First-principles data

formula & symmetry & theory & result \\
\hline
VRu₃ & No. 194 & HSEsol+SOC & cell volume (Z = 2) 103.4 Å³ \\
SrCa₂Te₃ & No. 164 & DFT (r2SCAN) & cell volume (6 atoms) 205.0 Å³ \\
rock salt GaTe & No. 225 & DFT (LDA) & unit-cell volume (8 atoms) 190.6 Å³; volume per atom 23.83 Å³ \\
LaScOSe2 & P4/nmm & DFT (r2SCAN) & volume of the unit cell (10 atoms) 223.8 Å³ \\
InSe & No. 139 & PET-MAD-S 1.6 (machine-learned potential) & conventional cell volume (Z = 4) 198.8 Å³; volume per atom 24.85 Å³ \\
rhombohedral BiAlO₃ & No. 161 & MACE-MPA-0 (machine-learned potential) & conventional cell volume (hexagonal axes, 30 atoms) 348.5 Å³; volume per atom 11.62 Å³ \\
AgZnIn₂ & No. 166 & r2SCAN+rVV10+SOC & cell volume (hexagonal axes, Z = 3) 241.8 Å³ \\
Zr2Cu3Be14 & R32 & DFT (r2SCAN) & unit-cell volume (hexagonal axes, Z = 3) 572.9 Å³ \\
Y2Pd4AlSi3 & P-4m2 & DFT (r2SCAN) & volume of the unit cell (Z = 1) 173.3 Å³ \\
Au₂HfS₂Se & No. 12 & DFT-PBEsol & cell volume 587.1 Å³; number of formula units Z 4; volume per atom 24.46 Å³ \\
InBP₂ & No. 160 & PET-OMat-S (machine-learned potential) & cell volume V (hexagonal axes) 219.4 Å³; number of formula units Z 3 \\
ZrO2 & Pnma & vdW-DF-cx & cell volume (Z = 4) 169.7 Å³ \\
In4N3P & P3m1 & GFN1-xTB (tight binding) & conventional cell volume 156.8 Å³; number of atoms in the cell 8 \\
BaLa₉As₈SeS & No. 8 & r2SCAN+rVV10 & volume of the conventional unit cell (Z = 2) 1183 Å³ \\
ScZr₃Ir₄ & No. 47 & DFT (r2SCAN) & cell volume 139.8 Å³; number of formula units Z 1; volume per atom 17.48 Å³ \\
LaCuSb₂ & No. 129 & PET-OMAD-S (machine-learned potential) & unit-cell volume (Z = 2) 192.3 Å³; volume per atom 24.04 Å³ \\